BaMnSiSe4 (space group P21/m)
functional: r²SCAN+rVV10
electron effective mass: 1.00 m₀

monoclinic C14H14Cu2I2N4 (space group C2/c)
functional: r²SCAN+rVV10
electron effective mass: 6.50 m₀

monoclinic Ba2Sr3As4 (space group P21/c)
functional: r²SCAN+rVV10
electron effective mass: 0.99 m₀

trigonal NaCaRuCl6 (space group P-31c)
functional: r²SCAN+rVV10
electron effective mass: 30.00 m₀

monoclinic PrMoO4Cl (space group P21/c)
functional: r²SCAN
electron effective mass: 3.60 m₀

monoclinic BaGa2GeO6 (space group C2/c)
functional: r²SCAN
electron effective mass: 0.39 m₀

rhombohedral C21H21OP (space group R3)
functional: r²SCAN+rVV10
electron effective mass: 2.00 m₀

RbCmSe2 (space group R-3m)
functional: r²SCAN+rVV10
electron effective mass: 0.66 m₀